DFT results

According to PET-OMAD-S (machine-learned potential), NbMoSe4 in Pmma (remark: doubtful: it includes the strain energy of another functional's geometry) has an energy of formation of -0.8 eV/atom. According to MACE-MPA-0 (machine-learned potential), Sc2AsTe in C2/m has a volume of 23 Å³/atom. At the r2SCAN and r2SCAN+rVV10 level, ordered Hf0.5Zr0.5S3 in Pm (remark: signs depend on the cell's orientation) shows an ions' part of the Pockels coefficient (r33) of 0.21 pm/V, an ions' part of the Pockels coefficient (r42) of -0.33 pm/V, an ions' part of the Pockels coefficient (r13) of -0.05 pm/V, an ions' part of the Pockels coefficient (r31) of 0.00 pm/V, an ions' part of the Pockels coefficient (r53) of -0.01 pm/V and an ions' part of the Pockels coefficient (r11) of 0.03 pm/V. At the WC level, MgTlInZnF6 in F-43m (remark: doubtful: it includes the strain energy of another functional's geometry) shows an energy of mixing from MgTl2ZnF6 and MgIn2ZnF6 in the Fm-3m structure of -0.139 meV/atom. At the r2SCAN level, CuCdGaS3 in Cm shows a shear modulus of 28 GPa and a Young's modulus of 74 GPa. At the r2SCAN+rVV10 level, ordered Sn0.5Ge0.5Se in P2_1/c (temperature: 300) shows a lattice thermal conductivity in its best direction at 300 K by the Boltzmann equation in r2SCAN of 2.42 W/(m K), a mean lattice thermal conductivity with one isotope of each element at 300 K by the Boltzmann equation in r2SCAN of 1.61 W/(m K), a share of the heat-carrying phonons' scattering that is by four-phonon collisions at 300 K by the Boltzmann equation in r2SCAN of 11.5 %, a free path beyond which half of the heat is carried at 300 K by the Boltzmann equation in r2SCAN of 18.2 nm, a lattice thermal conductivity along a at 300 K by the Boltzmann equation in r2SCAN of 1.79 W/(m K) and a lattice thermal conductivity along b at 300 K by the Boltzmann equation in r2SCAN of 0.88 W/(m K). According to r2SCAN, HfCu6Zn5 in Cmmm has a nearest neighbours (Cu–Zn) of 2.46 Å and a nearest neighbours (Hf–Cu) of 2.63 Å. According to PBEsol, TiMnRh2 in P4/mmm (remark: not the ground state) has a bulk modulus of 197 GPa. According to r2SCAN+rVV10, CaIn2Bi5 in I4/mmm has a states at the Fermi level of 0.63 per eV per atom. At the r2SCAN+U level, PbMgNiF6 in P-31c shows a Curie Weiss temperature of -1.0 K. At the r2SCAN+rVV10 level, Ge(111) [Fd-3m] with a TaP(001) [I4_1md] overlayer shows a shortest distance across of 2.56 Å. According to PBEsol, rubidium carbodiimide in C2/m has a lowest optical phonon at the zone centre (negative if imaginary) of 55.44 cm⁻¹, a mean electronic relative permittivity of 2.890 and a long-wavelength refractive index (mean over directions) of 1.700. At the r2SCAN level, Y4C3 in I-43d shows a strongest infrared line of 250 cm-1, a strongest infrared line's intensity of 6298 km/mol, a total infrared intensity of 16181 km/mol and a highest polar longitudinal frequency of 583 cm-1. At the r2SCAN level, Ta3WMo2 in P4/mmm shows a permittivity at 633 nm (ε1) of -3.1 and a permittivity at 633 nm (ε2) of 15. According to r2SCAN, BaCu2Zn in Pmmn has a mean Bader basin volume (Ba) of 30.9 Å³, a mean Bader basin volume (Cu) of 19.2 Å³ and a mean Bader basin volume (Zn) of 20.1 Å³. At the r2SCAN level, SrRhZn3 in C2/m shows an electrons per atom (filled shells, Rh 4d) of 8.9, a band centre from the Fermi level (filled shells, Rh 4d) of -2.31 eV, an electrons per atom (filled shells, Zn 3d) of 10 and a band centre from the Fermi level (filled shells, Zn 3d) of -7.41 eV.